DFT results

crystal; space group; theory; result
CoGa2Rh; Fm-3m; r2SCAN; "average QTAIM charge of Co -0.07 e; average QTAIM charge of Rh -0.93 e; average QTAIM charge of Ga 0.50 e"
Ac3AlS6; Cmc2_1; r2SCAN+rVV10; "average QTAIM charge of Al 2.34 e; average QTAIM charge of Ac 2.11 e; average QTAIM charge of S -1.44 e"
AlCuZn2; Pmmn; r2SCAN; "average QTAIM charge of Cu -0.60 e; average QTAIM charge of Zn -0.25 e; average QTAIM charge of Al 1.10 e"
AgPt2Sn; Fm-3m; r2SCAN; "average QTAIM charge of Pt -0.62 e; average QTAIM charge of Ag 0.21 e; average QTAIM charge of Sn 1.03 e"
Mn(H2PO4)2·2H2O; P2_1/c; r2SCAN+U+rVV10; "average QTAIM charge of Mn 1.63 e; average QTAIM charge of H 0.66 e; average QTAIM charge of P 3.88 e; average QTAIM charge of O -1.47 e"
CrMnNi2; I-4m2; r2SCAN; "average QTAIM charge of Cr 0.63 e; average QTAIM charge of Mn 0.38 e; average QTAIM charge of Ni -0.51 e"
CuIrTi6; I4/mmm; r2SCAN; "average QTAIM charge of Ti 0.53 e; average QTAIM charge of Ir -2.26 e; average QTAIM charge of Cu -0.90 e"
Y2ZnAl2; P4/mbm; r2SCAN; "average QTAIM charge of Y 1.42 e; average QTAIM charge of Zn -1.26 e; average QTAIM charge of Al -0.80 e"
NbV3Ga2; C2/m; r2SCAN; "average QTAIM charge of Nb 0.43 e; average QTAIM charge of V 0.39 e; average QTAIM charge of Ga -0.79 e"
F7HK3NbO; C2/c; r2SCAN; "average QTAIM charge of K 0.91 e; average QTAIM charge of Nb 2.99 e; average QTAIM charge of O -1.04 e; average QTAIM charge of H 0.73 e; average QTAIM charge of F -0.77 e"
Al3Co2Ti; P4/mmm; r2SCAN; "average QTAIM charge of Ti 0.73 e; average QTAIM charge of Co -2.23 e; average QTAIM charge of Al 1.24 e"
Cu8ZnAl2; P-1; r2SCAN; "average QTAIM charge of Cu -0.40 e; average QTAIM charge of Zn 0.05 e; average QTAIM charge of Al 1.59 e"
Na4Si2SrTe6; C2; r2SCAN+rVV10; "average QTAIM charge of Na 0.85 e; average QTAIM charge of Sr 1.48 e; average QTAIM charge of Si 0.79 e; average QTAIM charge of Te -1.08 e"
MoTaVW; F-43m; r2SCAN; "average QTAIM charge of Ta 0.42 e; average QTAIM charge of V 0.63 e; average QTAIM charge of W -0.65 e; average QTAIM charge of Mo -0.41 e"
Al12GaMg16; I-43m; r2SCAN; "average QTAIM charge of Mg 1.36 e; average QTAIM charge of Ga -0.43 e; average QTAIM charge of Al -1.78 e"
C5H8BrIN2OS; P-1; r2SCAN+rVV10; average QTAIM charge of Br -0.52 e
Ruddlesden-Popper FeO4Sr2; -; r2SCAN+U; "average QTAIM charge of Sr 1.59 e; average QTAIM charge of Fe 1.94 e; average QTAIM charge of O -1.28 e"
C11H20Cl3NO3; P2_1; r2SCAN+rVV10; "average QTAIM charge of C 0.30 e; average QTAIM charge of H 0.10 e; average QTAIM charge of O -1.24 e; average QTAIM charge of N -1.10 e; average QTAIM charge of Cl -0.18 e"
CsH3; Cmcm; r2SCAN; "average QTAIM charge of Cs 0.79 e; average QTAIM charge of H -0.26 e"
AlCo4Y; F-43m; r2SCAN; "average QTAIM charge of Y 1.51 e; average QTAIM charge of Co -0.55 e; average QTAIM charge of Al 0.70 e"
B4Fe3O12Tb; P3_121; r2SCAN+U; "average QTAIM charge of Tb 2.29 e; average QTAIM charge of Fe 2.02 e; average QTAIM charge of B 2.42 e; average QTAIM charge of O -1.50 e"
CuGa3Y2; P3m1; r2SCAN; "average QTAIM charge of Y 1.62 e; average QTAIM charge of Cu -0.83 e; average QTAIM charge of Ga -0.80 e"
C13H9N3O2; P21; r2SCAN+rVV10; "average QTAIM charge of C 0.11 e; average QTAIM charge of H 0.09 e; average QTAIM charge of O -0.48 e; average QTAIM charge of N -0.43 e"
ScV6Ge6; P6/mmm; r2SCAN; "average QTAIM charge of Sc 1.53 e; average QTAIM charge of V 0.69 e; average QTAIM charge of Ge -0.94 e"